Calculated properties

formula	space group	system	functional	result
orthorhombic zinc titanium nitride (ZnTiN2)	Pna2_1	(100) face	HSE06, as a correction to r2SCAN	surface ionisation energy by HSE06 5.25 eV; surface electron affinity by HSE06 1.71 eV
CoB2O4	P1	-	PBEsol+DMFT at 600 K	magnetic ions' share of the states at the poorer edge of the gap by DMFT, taken as 0 if there is no gap or a wide band sets it 52 %
tetragonal CsAuI3 perovskite	-	valence-band holes	HSE06 + SOC	Seebeck coefficient at 300 K (doping 1e+18 per cm³) 490 μV/K; Seebeck coefficient at 300 K (doping 1e+19 per cm³) 295 μV/K; Seebeck coefficient at 300 K (doping 1e+20 per cm³) 124 μV/K; Seebeck coefficient at 300 K (doping 1e+21 per cm³) 33 μV/K
tetragonal Pa1 Se4 Th3	I4/mmm	-	r2SCAN+rVV10	computed band gap with spin-orbit coupling 0.00 eV
tetragonal Br7 Mn2 Rb3	I4/mmm	-	r²SCAN	energy of formation -1.63 eV/atom
rhombohedral Ba4 Mn3 O12 Ti1	R-3m	temp. 300 K	r2SCAN+U	median free path (heat carriers) 45 nm; median speed (heat carriers) 3.0 km/s; median lifetime (heat carriers) 13 ps
cubic Cd1 F8 K6	Fm-3m	-	r²SCAN	highest phonon frequency 360 cm-1; mean phonon frequency 178 cm-1; Debye temperature of the mean phonon frequency 341 K; widest phonon gap 10 cm-1; zero point energy 33.0 meV/atom; isochoric specific heat at 298 K 0.699 J/(g K)
Li2SiO3	Cmc21	-	HSE06	computed least direct gap 7.48 eV